DFT results

When SnMoO4 [C2, monoclinic] is calculated with r2SCAN, the cell volume V is 226.2 Å³ and the number of formula units Z is 2.
We ran r2SCAN on KHf2BTe2 [P-3m1, trigonal] and found that its cell volume V is 141.7 Å³, its number of atoms in the cell is 6 and its volume per atom is 23.62 Å³.
When AuIn4 [Ccce] is calculated with r2SCAN, the cell volume V is 498.4 Å³, the number of atoms in the cell is 20 and the volume per atom is 24.92 Å³.
We ran LDA on Ba2AsSbS6 [Fm-3m] and found that its cell volume V (40 atoms) is 944.6 Å³.
When MoRu3 [Imm2] is calculated with PET-OMat-S (machine-learned potential), the cell volume V (Z = 2) is 113.9 Å³.
When Li2BiSeBr3 [R3m, rhombohedral] is calculated with optB86b-vdW, the cell volume V (hexagonal axes, Z = 3) is 583.6 Å³.
When PbNbF6 [Fm-3m] is calculated with r2SCAN, the cell volume V (32 atoms) is 697.4 Å³ and the volume per atom is 21.80 Å³.
When NaInRuH6 [P312, trigonal] is calculated with LDA, the cell volume V is 96.97 Å³ and the number of atoms in the cell is 9.
We ran r²SCAN+D4 on lithium niobite (LiNbO2) and found that its cell volume V (Z = 2) is 75.60 Å³.
When Kr [Im-3m, cubic] is calculated with SevenNet-0+D3(BJ) (machine-learned potential), the cell volume V is 101.1 Å³ and the number of atoms in the cell is 2.
We ran r2SCAN on Ga4B3Sb7 [R3m, rhombohedral] and found that its cell volume V (hexagonal axes) is 1012 Å³ and its number of formula units Z is 3.
We ran SevenNet-0 (machine-learned potential) on La2FeVS6 [Fm-3m] and found that its cell volume V is 745.6 Å³, its number of formula units Z is 4 and its volume per atom is 18.64 Å³.
We ran r2SCAN on CsI3 [Pnma] and found that its cell volume V (Z = 4) is 799.2 Å³.
We ran r2SCAN on La4CoPdN4 [Cmmm, orthorhombic] and found that its cell volume V is 351.8 Å³ and its number of formula units Z is 2.
We ran BEEF-vdW on LaCoP [I41md, tetragonal] and found that its cell volume V is 228.4 Å³ and its number of atoms in the cell is 12.
We ran LDA on MgSnO2 [P4mm] and found that its cell volume V (4 atoms) is 66.55 Å³.
We ran r2SCAN on Ge3Si [P-6m2] and found that its cell volume V (8 atoms) is 176.0 Å³.
We ran r2SCAN on Ag2MgTeSe4 [Imma, orthorhombic] and found that its cell volume V (32 atoms) is 717.8 Å³.
When Gd2O3 [Ia-3, cubic] is calculated with r²SCAN+rVV10, the cell volume V (Z = 16) is 1249 Å³.
When KLiTlBi [R3m, rhombohedral] is calculated with r2SCAN, the cell volume V (hexagonal axes, 12 atoms) is 403.7 Å³ and the volume per atom is 33.64 Å³.
We ran MS1 on HfTaGaC [P-3m1, trigonal] and found that its cell volume V (8 atoms) is 119.9 Å³.
We ran r2SCAN on Sr4Hf3O10 [Cmce, orthorhombic] and found that its cell volume V (68 atoms) is 972.4 Å³ and its volume per atom is 14.30 Å³.
We ran r²SCAN+rVV10 on LiVP2O7 [P21, monoclinic] and found that its cell volume V is 254.8 Å³, its number of atoms in the cell is 22 and its volume per atom is 11.58 Å³.
When A15 Nb3Os is calculated with r2SCAN, the cell volume V (8 atoms) is 136.3 Å³.